Computed values

## TaAu5 in Cmmm
MACE-MPA-0 (machine-learned potential) results
remark: doubtful: it relaxed to a cell whose proportions differ from the given one's by over 8%
conventional cell volume: 215.5 Å³
number of formula units Z: 2

## NbMoCSi in P3m1, #156
MACE-MPA-0 (machine-learned potential) results
unit cell volume (4 atoms): 52.07 Å³

## Ru₂VGe in Fm3̄m, #225
r²SCAN+rVV10 results
unit cell volume (16 atoms): 212.5 Å³

## CaY₄Se₇ in Cm, #8
PBEsol results
unit-cell volume (24 atoms): 607.8 Å³

## Ni₈B₃C in P422, #89
HSE06 results
cell volume V: 101.5 Å³
number of formula units Z: 1

## Sr₂GaGe in Amm2, #38
PET-MAD-S 1.6 (machine-learned potential) results
conventional cell volume: 237.1 Å³
number of atoms in the cell: 8
volume per atom: 29.64 Å³

## AgNaIn2Te4 in I-42m
PET-OMat-S+D3(BJ) (machine-learned potential) results
conventional cell volume (16 atoms): 564.2 Å³

## N₂S₅O₆ in P1, #1
r²SCAN+D4 results
volume of the conventional unit cell (13 atoms): 214.9 Å³

## K₂CdZnP₂ in P6̄m2, #187
r2SCAN results
volume of the unit cell: 157.0 Å³
number of formula units Z: 1

## TiHf₂CN₂ in P3̄m1, #164
PBEsol results
volume of the unit cell: 65.93 Å³
number of atoms in the cell: 6

## YAlSe3 in P63/mmc
PBEsol results
cell volume: 251.3 Å³
number of atoms in the cell: 10

## RbB₂AsO₆ in R3̄, #148
r2SCAN results
unit-cell volume (hexagonal axes, Z = 3): 367.8 Å³

## In3AsSb2 in P3m1
r²SCAN+D3(BJ)-ATM results
unit-cell volume (12 atoms): 390.8 Å³

## NaInOS in Pmm2
MACE-MPA-0 (machine-learned potential) results
conventional cell volume (Z = 1): 85.31 Å³

## La₃Ru₂Cu₄ in C2/m, #12
PET-MAD-S 1.6 (machine-learned potential) results
cell volume V: 373.1 Å³
number of formula units Z: 2

## diamond cubic Si
r²SCAN-L results
volume of the conventional unit cell (8 atoms): 159.8 Å³